1. DyIrSi3 (space group I4mm): r²SCAN E_f -0.83 eV per atom
2. Mn2Co2NiPtGa2 (space group No. 115): r²SCAN absolute value of eQV_zz/h at the nickel nucleus 0.916 MHz, highest Ni NQR frequency 0.458 MHz, V_zz(Ga) 1.23 ×10²¹ V/m², electric field gradient asymmetry η at the gallium nucleus 0.62, absolute value of eQV_zz/h at the gallium nucleus 5.10 MHz, highest Ga NQR frequency 2.71 MHz
3. orthorhombic copper germanate, phosphorus dopant on an oxygen site (PO) (3-fold site), 1 in 24: HSEsol (remark: not the ground state) maximum site-projected spin moment 0.752 μB
4. GaAsSeS3 (space group No. 1): r²SCAN+rVV10 (remark: without LO-TO splitting) ω_max(Γ) 401 1/cm